Computed values

ZnBeTe2 (Pmn21), Ho on Zn's site
functional: r2SCAN+rVV10 with HSE06 band edges
remark: further charges may be stable; 4f levels left out
E(+/−) - E$_{VBM}$: 1.95 eV
E$_{CBM}$ - E(+/−): 0.68 eV
E$_{CBM}$ - E(−/2−): 0.16 eV

AgCuAl$_{2}$O$_{4}$ (P$\bar{6}$m2), vacant Al site, in the growth that favours it most
functional: r2SCAN with HSE06 band edges
remark: further charges may be stable
defect formation energy at mid-gap: 3.13 eV

CuGaI$_{4}$ (I$\bar{4}$)
functional: GGA-PBEsol
softest optical mode frequency at q = 0 (negative if unstable): 36.58 cm⁻¹

La$_{3}$SnO (Imm2)
functional: r2SCAN+rVV10
(ρλ)_max (worst transport axis): 28.4 ×10⁻¹⁶ Ω m²
spin polarization P of the electric current: 3 %